Simulation summary

r2SCAN meta-GGA gives 312 MAX phase Zr3SnC2 an E_hull of 0.0 meV/atom, a cohesive energy per atom of 6.88 eV/atom, an electronic density of states at the Fermi level N(EF) of 0.28 per eV per atom, a Sommerfeld constant without mass enhancement of 4.02 mJ/(mol K²), a crystal density of 7.02 g/cm^3 and a formation energy E_f calculated with spin–orbit coupling (SOC) of -0.952 eV/atom.
r2SCAN meta-GGA predicts that ScNiC2 (Amm2) has an E_hull of 0.0 meV/atom, a cohesive energy per atom of 6.37 eV/atom, an electronic density of states at the Fermi level N(EF) of 0.29 per eV per atom, a Sommerfeld constant without mass enhancement of 2.72 mJ/(mol K²) and a crystal density of 5.01 g/cm^3.
r2SCAN meta-GGA gives Ba4PtAg3 (Pmm2) an E_hull of 34 meV/atom, a cohesive energy per atom of 3.22 eV/atom, an electronic density of states at the Fermi level N(EF) of 0.70 per eV per atom, a Sommerfeld constant without mass enhancement of 13.28 mJ/(mol K²), a crystal density of 6.45 g/cm^3 and a formation energy E_f calculated with spin–orbit coupling (SOC) of -0.397 eV/atom.
r2SCAN meta-GGA predicts that ThPuS2 (R-3m) has an E_hull of 16 meV/atom, a cohesive energy per atom of 5.88 eV/atom, an electronic density of states at the Fermi level N(EF) of 0.55 per eV per atom, a Sommerfeld constant without mass enhancement of 5.16 mJ/(mol K²), a crystal density of 9.80 g/cm^3 and a formation energy E_f calculated with spin–orbit coupling (SOC) of -2.072 eV/atom.
r2SCAN meta-GGA predicts that Mg4VPt5 (P4/mmm) has an E_hull of 31 meV/atom, a cohesive energy per atom of 4.83 eV/atom, an electronic density of states at the Fermi level N(EF) of 0.34 per eV per atom, a Sommerfeld constant without mass enhancement of 7.9 mJ/(mol K²), a crystal density of 12.2 g/cm^3 and a formation energy E_f calculated with spin–orbit coupling (SOC) of -0.803 eV/atom.
r2SCAN+rVV10 gives Rb4Pu3HfSe8 (R-3m) an E_hull of 10 meV/atom, a cohesive energy per atom of 4.41 eV/atom, an electronic density of states at the Fermi level N(EF) of 0.52 per eV per atom, a Sommerfeld constant without mass enhancement of 19.7 mJ/(mol K²), a crystal density of 6.40 g/cm^3 and a formation energy E_f calculated with spin–orbit coupling (SOC) of -1.711 eV/atom.
r2SCAN meta-GGA predicts that MgAu2Zn6 (C2/m) has an E_hull of 47 meV/atom, a cohesive energy per atom of 2.11 eV/atom, an electronic density of states at the Fermi level N(EF) of 0.26 per eV per atom, a Sommerfeld constant without mass enhancement of 5.49 mJ/(mol K²), a crystal density of 9.36 g/cm^3 and a formation energy E_f calculated with spin–orbit coupling (SOC) of -0.186 eV/atom.
r2SCAN meta-GGA gives DyMn6Sn6 (P6/mmm) an E_hull of 4 meV/atom, an electronic density of states at the Fermi level N(EF) of 0.53 per eV per atom, a Sommerfeld constant without mass enhancement of 16.1 mJ/(mol K²), a crystal density of 7.97 g/cm^3, a total magnetic moment μ_tot excluding 4f electrons of 0.00 μB per formula unit and a formation energy E_f calculated with spin–orbit coupling (SOC) of -0.189 eV/atom.
r2SCAN meta-GGA gives Y8Ga3Se4S (R-3m) an E_hull of 46 meV/atom, a cohesive energy per atom of 4.99 eV/atom, an electronic density of states at the Fermi level N(EF) of 0.29 per eV per atom, a Sommerfeld constant without mass enhancement of 10.9 mJ/(mol K²) and a crystal density of 5.39 g/cm^3.
r2SCAN meta-GGA predicts that Rh2ZnSi (P4/mmm) has an E_hull of 15 meV/atom, a cohesive energy per atom of 4.97 eV/atom, an electronic density of states at the Fermi level N(EF) of 0.33 per eV per atom, a Sommerfeld constant without mass enhancement of 3.08 mJ/(mol K²) and a crystal density of 9.58 g/cm^3.
r2SCAN meta-GGA predicts that NiRhZn2 (P4/mmm) has an E_hull of 0.0 meV/atom, a cohesive energy per atom of 3.63 eV/atom, an electronic density of states at the Fermi level N(EF) of 0.30 per eV per atom, a Sommerfeld constant without mass enhancement of 2.84 mJ/(mol K²) and a crystal density of 9.70 g/cm^3.
r2SCAN meta-GGA gives ScVPt6 (P4/mmm) an E_hull of 2 meV/atom, a cohesive energy per atom of 6.17 eV/atom, an electronic density of states at the Fermi level N(EF) of 0.58 per eV per atom, a Sommerfeld constant without mass enhancement of 10.96 mJ/(mol K²), a crystal density of 17.22 g/cm^3 and a formation energy E_f calculated with spin–orbit coupling (SOC) of -0.798 eV/atom.
r2SCAN meta-GGA gives Y5AgS4 (C2/m) an E_hull of 35 meV/atom, a cohesive energy per atom of 5.37 eV/atom, an electronic density of states at the Fermi level N(EF) of 0.48 per eV per atom, a Sommerfeld constant without mass enhancement of 11.4 mJ/(mol K²) and a crystal density of 5.11 g/cm^3.
r2SCAN meta-GGA gives VCrGa (P3m1) an E_hull of 94 meV/atom, a cohesive energy per atom of 3.78 eV/atom, an electronic density of states at the Fermi level N(EF) of 0.34 per eV per atom, a Sommerfeld constant without mass enhancement of 2.37 mJ/(mol K²) and a crystal density of 7.07 g/cm^3.
r2SCAN meta-GGA gives Sc8Co2In (Imm2) an E_hull of 60 meV/atom, a cohesive energy per atom of 4.19 eV/atom, an electronic density of states at the Fermi level N(EF) of 0.53 per eV per atom, a Sommerfeld constant without mass enhancement of 13.9 mJ/(mol K²) and a crystal density of 4.29 g/cm^3.
r2SCAN+rVV10 gives YbTc2O8 (P-3m1) an E_hull of 0.0 meV/atom, a cohesive energy per atom of 5.48 eV/atom, an electronic density of states at the Fermi level N(EF) of 0.36 per eV per atom, a Sommerfeld constant without mass enhancement of 9.3 mJ/(mol K²), a crystal density of 5.05 g/cm^3 and a formation energy E_f calculated with spin–orbit coupling (SOC) of -1.996 eV/atom.
r2SCAN meta-GGA predicts that Ca5Pb3 (P63/mcm) has an E_hull of 25 meV/atom, a cohesive energy per atom of 3.04 eV/atom, an electronic density of states at the Fermi level N(EF) of 0.73 per eV per atom, a Sommerfeld constant without mass enhancement of 13.76 mJ/(mol K²), a crystal density of 5.15 g/cm^3 and a formation energy E_f calculated with spin–orbit coupling (SOC) of -0.712 eV/atom.
r2SCAN meta-GGA predicts that CaAu2In2 (Pnma) has an E_hull of 10 meV/atom, a cohesive energy per atom of 3.34 eV/atom, an electronic density of states at the Fermi level N(EF) of 0.36 per eV per atom, a Sommerfeld constant without mass enhancement of 4.25 mJ/(mol K²), a crystal density of 9.36 g/cm^3 and a formation energy E_f calculated with spin–orbit coupling (SOC) of -0.604 eV/atom.
r2SCAN meta-GGA predicts that La6Ir3Pd (P21/m) has an E_hull of 3 meV/atom, a cohesive energy per atom of 5.65 eV/atom, an electronic density of states at the Fermi level N(EF) of 0.63 per eV per atom, a Sommerfeld constant without mass enhancement of 14.8 mJ/(mol K²), a crystal density of 8.55 g/cm^3 and a formation energy E_f calculated with spin–orbit coupling (SOC) of -0.722 eV/atom.
r2SCAN meta-GGA gives Sc2FeSnSi (C2/m) an E_hull of 54 meV/atom, a cohesive energy per atom of 4.73 eV/atom, an electronic density of states at the Fermi level N(EF) of 0.48 per eV per atom, a Sommerfeld constant without mass enhancement of 5.60 mJ/(mol K²), a crystal density of 5.22 g/cm^3 and a formation energy E_f calculated with spin–orbit coupling (SOC) of -0.603 eV/atom.
r2SCAN meta-GGA predicts that Ni2RuPt (P4/mmm) has an E_hull of 105 meV/atom, a cohesive energy per atom of 5.29 eV/atom, an electronic density of states at the Fermi level N(EF) of 0.77 per eV per atom, a Sommerfeld constant without mass enhancement of 7.32 mJ/(mol K²), a crystal density of 13.76 g/cm^3 and a formation energy E_f calculated with spin–orbit coupling (SOC) of 0.029 eV/atom.
r2SCAN meta-GGA predicts that EuGaN (P4/nmm) has an E_hull of 0.0 meV/atom, a cohesive energy per atom of 4.20 eV/atom, an electronic density of states at the Fermi level N(EF) of 0.65 per eV per atom, a Sommerfeld constant without mass enhancement of 4.62 mJ/(mol K²) and a crystal density of 7.72 g/cm^3.
r2SCAN+rVV10 predicts that ordered La3SnTe0.5Se1.5 (C2/m) has an E_hull of 23 meV/atom, a cohesive energy per atom of 5.34 eV/atom, an electronic density of states at the Fermi level N(EF) of 0.38 per eV per atom, a Sommerfeld constant without mass enhancement of 5.46 mJ/(mol K²), a crystal density of 6.28 g/cm^3 and a formation energy E_f calculated with spin–orbit coupling (SOC) of -1.763 eV/atom.
r2SCAN meta-GGA predicts that V2Pd5Au (Pbam) has an E_hull of 2 meV/atom, a cohesive energy per atom of 4.42 eV/atom, an electronic density of states at the Fermi level N(EF) of 0.65 per eV per atom, a Sommerfeld constant without mass enhancement of 12.16 mJ/(mol K²), a crystal density of 11.47 g/cm^3 and a formation energy E_f calculated with spin–orbit coupling (SOC) of -0.271 eV/atom.
r2SCAN meta-GGA gives Hf3Zr3NbN8 (R-3m) an E_hull of 51 meV/atom, a cohesive energy per atom of 7.18 eV/atom, an electronic density of states at the Fermi level N(EF) of 0.26 per eV per atom, a Sommerfeld constant without mass enhancement of 9.3 mJ/(mol K²), a crystal density of 9.17 g/cm^3 and a formation energy E_f calculated with spin–orbit coupling (SOC) of -1.781 eV/atom.
r2SCAN meta-GGA gives MgAuAl3 (I4mm) an E_hull of 70 meV/atom, a cohesive energy per atom of 3.43 eV/atom, an electronic density of states at the Fermi level N(EF) of 0.22 per eV per atom, a Sommerfeld constant without mass enhancement of 2.60 mJ/(mol K²), a crystal density of 5.36 g/cm^3 and a formation energy E_f calculated with spin–orbit coupling (SOC) of -0.269 eV/atom.
r2SCAN meta-GGA predicts that ErCo3Ga2 (P6/mmm) has an E_hull of 34 meV/atom, an electronic density of states at the Fermi level N(EF) of 0.54 per eV per atom, a Sommerfeld constant without mass enhancement of 7.62 mJ/(mol K²), a crystal density of 9.20 g/cm^3 and a total magnetic moment μ_tot excluding 4f electrons of 0.00 μB per formula unit.
r2SCAN meta-GGA gives K3SrEu2O6 (C2/m) an E_hull of 7 meV/atom, a cohesive energy per atom of 4.54 eV/atom, an electronic density of states at the Fermi level N(EF) of 0.34 per eV per atom, a Sommerfeld constant without mass enhancement of 9.7 mJ/(mol K²) and a crystal density of 4.88 g/cm^3.
r2SCAN+rVV10 gives TiVSe4 (P2/m) an E_hull of 11 meV/atom, a cohesive energy per atom of 4.51 eV/atom, an electronic density of states at the Fermi level N(EF) of 0.29 per eV per atom, a Sommerfeld constant without mass enhancement of 4.14 mJ/(mol K²) and a crystal density of 5.42 g/cm^3.
r2SCAN meta-GGA gives Sr2Rh2Ge (C2/c) an E_hull of 15 meV/atom, a cohesive energy per atom of 4.25 eV/atom, an electronic density of states at the Fermi level N(EF) of 0.60 per eV per atom, a Sommerfeld constant without mass enhancement of 7.05 mJ/(mol K²) and a crystal density of 6.60 g/cm^3.
r2SCAN meta-GGA predicts that ScRhPtGa (I-4m2) has an E_hull of 31 meV/atom, a cohesive energy per atom of 5.54 eV/atom, an electronic density of states at the Fermi level N(EF) of 0.24 per eV per atom, a Sommerfeld constant without mass enhancement of 2.24 mJ/(mol K²), a crystal density of 11.16 g/cm^3 and a formation energy E_f calculated with spin–orbit coupling (SOC) of -1.031 eV/atom.
r2SCAN meta-GGA gives CrPd4Ag (Pmmm) an E_hull of 32 meV/atom, a cohesive energy per atom of 3.89 eV/atom, an electronic density of states at the Fermi level N(EF) of 0.95 per eV per atom, a Sommerfeld constant without mass enhancement of 13.50 mJ/(mol K²) and a crystal density of 10.69 g/cm^3.